[r2SCAN] MnPdPtAl (space group F-43m): Mn 3d contribution to N(E_F) in states per eV per Mn atom = 0.19, Pd 4d contribution to N(E_F) in states per eV per Pd atom = 0.22, Pt 5d contribution to N(E_F) in states per eV per Pt atom = 0.28, Al 3p contribution to N(E_F) in states per eV per Al atom = 0.37
[r2SCAN+SOC] C10H12N2OS2 (space group P-1): r2SCAN-calculated gap including spin-orbit effects = 2.43 eV